Formula & Space group & Theory & Result \\
\hline
orthorhombic CeRhSb & Pnma, no. 62 & r2SCAN & volume of the unit cell 270.7 Å³; number of atoms in the cell 12; volume per atom 22.56 Å³ \\
TaNbP2 & P-6m2 & PET-MAD-S 1.6 (machine-learned potential) & volume of the unit cell 63.37 Å³; number of formula units Z 1 \\
NaYZnSe3 & P21/m & r2SCAN+rVV10 & volume of the unit cell (Z = 2) 307.8 Å³ \\
tetragonal Co$_{2}$Ge$_{2}$La & I4/mmm, no. 139 & HSE06 & volume of the unit cell 167.6 Å³; number of formula units Z 2; volume per atom 16.76 Å³ \\